First-principles data

B4H16Zr (space group P-43m, cubic) by r2SCAN+rVV10 shifted to the HSE06 gap → lowest photon energy with direct absorption coefficient α_dir ≥ 10 μm⁻¹ 6.68 eV, α_dir(589 nm) 0.00 per μm, theoretical maximum power conversion efficiency of a 0.5 μm thick solar cell from direct absorption 0.0 %
Al4Ge2LaPd (space group R-3m, rhombohedral) by DFT-r2SCAN → EFG Vzz (La) 1.72 ×10²¹ V/m², La-site field-gradient asymmetry parameter 0.00, magnitude of the La quadrupole coupling constant 8.58 MHz, max. NQR freq. (La) 1.84 MHz, EFG Vzz (Pd) -1.77 ×10²¹ V/m², Pd-site field-gradient asymmetry parameter 0.00
Co3Ga2 (space group P4/mmm, tetragonal) by DFT-r2SCAN → atomic volume 11.6 Å^3/atom
Ag3Ni4O12Y (space group Im-3, cubic) by r2SCAN+U → net magnetization 0.20 Bohr magnetons per atom
alpha-O3Rh2 by r2SCAN shifted to the HSE06 gap → theoretical absorption edge offset above Eg 0.18 eV, lowest photon energy with direct absorption coefficient α_dir ≥ 10 μm⁻¹ 2.81 eV, α_dir(589 nm) 0.00 per μm, theoretical maximum power conversion efficiency of a 0.5 μm thick solar cell from direct absorption 8.0 %
rhombohedral Al4C3, Al-site Mg, site 6c at 0 0 0.29, in the growth that favours it most by r2SCAN with HSE06 band edges → defect formation energy at the valence band maximum (q = 0) 1.31 eV, defect formation energy at the valence band maximum (q = -1) 1.41 eV
O4SiZn2 phase III, free holes by HSE06+SOC → maximum PF/τ at 300 K 14 ×10¹⁰ W/(m K² s), maximum PF/τ at 600 K 26 ×10¹⁰ W/(m K² s), maximum PF/τ at 900 K 31 ×10¹⁰ W/(m K² s)
Ca4O9Ta2 (space group P21/c, monoclinic), O-site N, site 4e at 0.48 0.21 0.22, in the growth that favours it most by r2SCAN with HSE06 band edges (remark: further charges may be stable) → defect formation energy at the valence band maximum (q = +3) -3.33 eV, defect formation energy at the valence band maximum (q = +2) -2.12 eV, defect formation energy at the valence band maximum (q = 0) 2.04 eV, defect formation energy at the valence band maximum (q = -1) 4.26 eV